Simulation summary

## MgHg2Se2S (space group Cmc21)
r2SCAN+rVV10 results
effective electron mass in the a direction: 0.11 m_0
electron effective mass m_e* along the b direction: 0.11 m_0
effective mass of electrons along the crystallographic c axis: 0.12 m_0

## MgCdTeSe (space group Cc)
r2SCAN+rVV10 results
electron effective mass at 3° from the c axis: 0.18 m_0
conduction-band effective mass normal to that direction: 0.17 m_0

## CsPd(SO4)2 (space group C2/m)
r²SCAN results
electron effective mass m_e* along the b direction: 0.81 m_0
effective electron mass in the a direction: 6.1 m_0

## Li3FeV(PO4)2(OH)2 (space group P1)
r2SCAN+U results
effective mass of electrons along the crystallographic c axis: 11 m_0

## Na2PmSmS4 (space group P2/m)
r²SCAN results
electron effective mass m_e* at 5° from the (001) normal: 0.71 m_0
conduction-band effective mass normal to that direction: 0.51 m_0

## K3BSe3 (space group C2/c)
r2SCAN+rVV10 results
electron effective mass m_e* at 9° from the (001) normal: 1.5 m_0
electron effective mass m_e* along the b direction: 1.8 m_0
electron effective mass along a direction 9° from [100]: 2.6 m_0

## Gd3GaS6 (space group Cmc21)
r²SCAN results
effective electron mass in the a direction: 1.1 m_0
effective mass of electrons along the crystallographic c axis: 3.0 m_0
electron effective mass m_e* along the b direction: 3.1 m_0

## RbMnHP3O10 (space group C2/c)
r2SCAN+U results
effective mass of electrons along the crystallographic c axis: 0.57 m_0
electron effective mass m_e* along the b direction: 0.62 m_0